crystal & space group & theory & result \\
\hline
LiCuO2 & P21/c & HSE06 & volume of the conventional unit cell 146.1 Å³; number of atoms in the cell 16 \\
Mn5Ru6Sb5 & I-4 & r²SCAN & unit cell volume (32 atoms) 567.0 Å³ \\
La3ScO6 & R3, No. 146 & GGA-PBEsol & unit-cell volume (hexagonal axes) 514.7 Å³; number of atoms in the cell 30 \\
MnNi6Cu & P4/mmm, No. 123 & HSE12 & cell volume V 93.24 Å³; number of formula units Z 1 \\
alpha-lead dioxide & Pbcn, No. 60 & GGA-PBEsol & unit-cell volume 165.3 Å³; number of formula units Z 4 \\
CdZnS2 & F-43m, No. 216 & MACE-MPA-0 (machine-learned potential) & unit cell volume 1481 Å³; number of atoms in the cell 64 \\
Rh4AgIn5 & P4/mmm, No. 123 & r²SCAN & volume of the conventional unit cell 171.4 Å³; number of formula units Z 1 \\
Cs2K3NaH4Cl2 & C2, No. 5 & PET-MAD-S 1.6+D3(BJ) (machine-learned potential) & unit cell volume 712.3 Å³; number of formula units Z 2 \\
TaNbO4 & C2/m, No. 12 & r²SCAN & volume of the unit cell 277.9 Å³; number of atoms in the cell 24 \\
LiMgPtP & F-43m, No. 216 & HSE06 & volume of the conventional unit cell (16 atoms) 225.5 Å³; volume per atom 14.10 Å³ \\
Sr2AuAl & R3m, No. 160 & r²SCAN & cell volume V (hexagonal axes) 432.5 Å³; number of atoms in the cell 12 \\
K3TaO4 & Fmm2 & HSE06 & unit cell volume (Z = 4) 623.0 Å³ \\
MoAl & P4/nmm, No. 129 & r²SCAN+SOC & unit cell volume 60.95 Å³; number of formula units Z 2 \\
Mg3Hf3NiPd5 & Cmm2, No. 35 & r²SCAN & cell volume 409.3 Å³; number of atoms in the cell 24; volume per atom 17.06 Å³ \\
TiSiC2 & P-4m2, No. 115 & GGA-PBEsol & unit cell volume 46.46 Å³; number of formula units Z 1 \\
ZrMoPt4Si6 & Pm, No. 6 & GGA-PBEsol & volume of the unit cell 182.7 Å³; number of formula units Z 1 \\
RbTl3Br6 & P21/c, No. 14 & r²SCAN+rVV10 & unit cell volume (20 atoms) 697.4 Å³; volume per atom 34.87 Å³ \\
NaLiCdO2 & P3m1, No. 156 & vdW-DF-cx & unit cell volume (Z = 1) 64.02 Å³; volume per atom 12.80 Å³ \\
La2In2Ge & Cmcm & GGA-PBEsol & unit cell volume (20 atoms) 553.5 Å³ \\
alpha-cristobalite germanium dioxide & - & GGA-PBE & volume of the unit cell 188.7 Å³; number of formula units Z 4 \\
iridium oxide & P42/mnm, No. 136 & optB88-vdW & volume of the unit cell 65.74 Å³; number of atoms in the cell 6 \\
Pb2YUO8 & Cmmm, No. 65 & r²SCAN & conventional cell volume 361.0 Å³; number of formula units Z 2 \\
alpha-TiNBr & Pmmn & r²SCAN+D3(BJ) & volume of the conventional unit cell (6 atoms) 109.1 Å³ \\
In4PAsBiSb & Pm & GGA-PBEsol & unit cell volume 501.2 Å³; number of atoms in the cell 16 \\
AlPO4 & I-4 & r²SCAN+rVV10 & cell volume (Z = 2) 176.9 Å³ \\
Cu3AsS3 & R3c, No. 161 & r²SCAN+rVV10 & unit cell volume (hexagonal axes) 738.4 Å³; number of formula units Z 6 \\
RuSn2 & I4/mcm, No. 140 & PET-OMAD-S (machine-learned potential) & cell volume V (12 atoms) 230.1 Å³; volume per atom 19.17 Å³ \\
BaAuSbTe3 & P21/c, No. 14 & r²SCAN & unit cell volume (Z = 4) 798.5 Å³ \\
Pt4Pd4Bi & I4/mmm, No. 139 & MACE-MPA-0 (machine-learned potential) & unit cell volume (18 atoms) 296.8 Å³ \\
La3Ti2O7 & Fmmm, No. 69 & r²SCAN+U & conventional cell volume (Z = 4) 640.8 Å³; volume per atom 13.35 Å³ \\
B2 ScPt & Pm-3m, No. 221 & CHGNet 0.3.0 (machine-learned potential) & conventional cell volume (2 atoms) 36.10 Å³ \\
CuAg3Cl4 & P-43m, No. 215 & GFN1-xTB (tight binding) & conventional cell volume (8 atoms) 205.0 Å³ \\